Computed values

DFT (r2SCAN) run on Cu6InO8 (space group Fm-3m), transition: Curie finished: energy of the spin-disordered state relative to the magnetically ordered state = 16 meV per spin, retention of local moment size upon spin disordering = 101 %, pressure change on spin disordering = 0.1 GPa